Computed values

According to r²SCAN, Sr2Ag2Au in C2/m has a N(EF) of 0.44 per eV per atom.
At the r2SCAN+rVV10 level, C6H16O4SSn in P-1 shows an electron DOS effective mass of 0.89 m_e, an effective density of states in the conduction band at room temperature of 2.1e+19 cm^-3, an energy offset of the second conduction band from the first of 0.73 eV, a mh* of 5.4 m_e, a hole DOS mass mdh of 4.4 m_e and a valence band effective density of states Nv at room temperature of 2.3e+20 cm^-3.